DFT results

NaLi3TiTeSe3 (space group Pnma) / the study of doping limits (r²SCAN+rVV10, against HSE06's band edges) / p-type doping limit above the valence-band top: 1.11 eV / n-type doping limit below the conduction-band bottom: 0.74 eV / lower doping limit: 0.74 eV
AuTaNb2O8 (space group C2/c) / the study of doping limits (r²SCAN, against HSE06's band edges) / p-type doping limit above the valence-band top: 0.32 eV / n-type doping limit below the conduction-band bottom: 1.98 eV
InHgPSe (space group Pmn2_1, no. 31) / the study of doping limits (r²SCAN, against HSE06's band edges) / p-type doping limit above the valence-band top: 0.91 eV / n-type doping limit below the conduction-band bottom: -0.42 eV / lower doping limit: -0.42 eV